In₂PtPdBa [P4/nmm] by r2SCAN => E_above_hull 0.0 meV per atom, atomisation energy per atom 4.08 eV atom⁻¹, N(EF) 0.57 per eV per atom, band value of the electronic specific heat coefficient 6.75 mJ/(mol K²), theoretical density 9.03 g/cm3, ΔHf (incl. SOC) -0.744 eV atom⁻¹
Bi₂GaHf₆ [P6̄2m] by r2SCAN => E_above_hull 0.0 meV per atom, atomisation energy per atom 5.40 eV atom⁻¹, N(EF) 0.29 per eV per atom, band value of the electronic specific heat coefficient 6.12 mJ/(mol K²), theoretical density 13.1 g/cm3, ΔHf (incl. SOC) -0.316 eV atom⁻¹
Au₃Pd₄ [Immm] by r2SCAN => E_above_hull 12 meV per atom, atomisation energy per atom 3.89 eV atom⁻¹, N(EF) 0.93 per eV per atom, band value of the electronic specific heat coefficient 15.33 mJ/(mol K²), theoretical density 15.08 g/cm3, ΔHf (incl. SOC) -0.095 eV atom⁻¹
Zn₂Y₂Te [R3̄m] by r2SCAN => E_above_hull 5 meV per atom, atomisation energy per atom 3.59 eV atom⁻¹, N(EF) 0.77 per eV per atom, band value of the electronic specific heat coefficient 9.05 mJ/(mol K²), theoretical density 5.98 g/cm3, ΔHf (incl. SOC) -0.894 eV atom⁻¹